Simulation summary

Formula  Symmetry  Method  Result
AcHTe  P-6m2  r2SCAN+rVV10  cell volume 76.11 Å³; number of formula units Z 1
double perovskite Cs2AgInBr6  Fm-3m  TPSS  cell volume 1393 Å³; number of atoms in the cell 40
Hf1 Si1 V1  P4/nmm  r2SCAN  cell volume 95.02 Å³; number of formula units Z 2; volume per atom 15.84 Å³
Al1 Mg1  P-6m2  PBE  cell volume (Z = 1) 38.83 Å³